DFT results

According to r²SCAN on a learned potential's paths, titanium vacancy hopping in alpha-Ti (path: the easiest that leads in all three directions) has a migration energy for three-dimensional diffusion of 0.66 eV.
At the r²SCAN+rVV10 on a learned potential's paths level, bismuth vacancy hopping in rhombohedral Bi (R-3m, #166) (path: the easiest that leads in all three directions) shows a migration energy for three-dimensional diffusion of 0.77 eV.
At the r²SCAN+U on a learned potential's paths level, lanthanum vacancy hopping in LaMoO4 (C2/c, #15) (ion charge: 3, path: the easiest that leads in all three directions) shows a migration energy for three-dimensional diffusion of 2.81 eV.
At the r²SCAN+rVV10 on a learned potential's paths level, barium vacancy hopping in Ba12RhPd5 (C2/m, #12) (path: the easiest that leads in all three directions) shows a migration energy for three-dimensional diffusion of 0.85 eV.
According to r²SCAN on a learned potential's paths, cesium vacancy hopping in CsBF4 (Pnma, #62) (ion charge: 1, path: the easiest that leads in all three directions) has a migration energy for three-dimensional diffusion of 0.96 eV.
At the r²SCAN on a learned potential's paths level, O migration by the vacancy mechanism in infinite-layer SrCuO2 (P4/mmm) (path: the easiest that leads in all three directions) shows a migration energy for three-dimensional diffusion of 1.19 eV.
At the r²SCAN on a learned potential's paths level, O migration by the vacancy mechanism in Ca2MgWO6 (P21/c) (charge: -2, path: the easiest that leads in all three directions) shows a migration energy for three-dimensional diffusion of 1.48 eV.